DFT results

According to PBEsol, B1 LiCl (+3% biaxial strain in the (110) plane) has a lowest optical phonon at the zone centre (negative if imaginary) of 141.1 cm⁻¹. According to r2SCAN, alpha-AgF2 (Pbca) has a largest altermagnetic splitting of 0.16 eV, a mean altermagnetic splitting of 0.030 eV and a lead of the best altermagnetic order over the best other of 1.6 meV per magnetic atom. At the PBEsol level, ordered Mg0.75Zn0.25Se (No. 215) shows a longitudinal speed of sound in a polycrystal of 4.457 km/s, a transverse speed of sound in a polycrystal of 2.136 km/s and an elastic Debye temperature of 243.9 K. At the r2SCAN level, Fe substituting for Ni in ThNi2B2C (No. 139) (1 in 10) shows a density of states within about 0.4 eV of the Fermi level of 0.483 states/eV per atom.